K6OBr4 (No. 167) by r2SCAN+rVV10 => cell volume (hexagonal axes, 66 atoms) 2068 Å³
BiAlPd6 (No. 123) by PET-MAD-S 1.6 (machine-learned potential) => volume of the conventional unit cell (8 atoms) 127.3 Å³
PtPdSr2P2 (No. 7) by MACE-MPA-0 (machine-learned potential) => cell volume (Z = 2) 263.2 Å³, volume per atom 21.94 Å³
CrFe2GaC (P4/mmm) by r2SCAN meta-GGA => unit-cell volume 57.25 Å³, number of atoms in the cell 5
Al3BNP3 (P1) by r2SCAN meta-GGA => volume of the conventional unit cell (Z = 1) 124.7 Å³
CaBa2Se3 (No. 164) by SCAN+rVV10 => unit-cell volume 195.2 Å³, number of formula units Z 1, volume per atom 32.54 Å³
AuAg3Nb (No. 8) by r2SCAN meta-GGA => unit cell volume 173.0 Å³, number of atoms in the cell 10
LiAuK2S2 (No. 12) by SevenNet-l3i5 (machine-learned potential) => cell volume 364.0 Å³, number of formula units Z 2, volume per atom 30.33 Å³
AlCuF4 (No. 65) by PBE+D3(BJ) => unit-cell volume 147.0 Å³, number of formula units Z 2, volume per atom 12.25 Å³
Mg3Sb2 (No. 164) by HSE06 hybrid DFT => volume of the unit cell (Z = 1) 130.7 Å³
Al3Cu3NbTa (No. 99) by r2SCAN+SOC => volume of the unit cell (8 atoms) 117.0 Å³
Ni5O6 (No. 12) by r2SCANh => unit cell volume 207.9 Å³, number of formula units Z 2
AlN (No. 187) by r2SCAN+rVV10 => unit cell volume 47.39 Å³, number of atoms in the cell 4
GaCsCl3 (No. 225) by DFT-LDA => cell volume V (40 atoms) 1051 Å³
SiGe3S4Se4 (No. 1) by HSE06 hybrid DFT => volume of the conventional unit cell 314.6 Å³, number of formula units Z 1
Zn2Sr3Ba3 (No. 71) by PET-MAD-S 1.6 (machine-learned potential) => unit-cell volume 712.1 Å³, number of atoms in the cell 16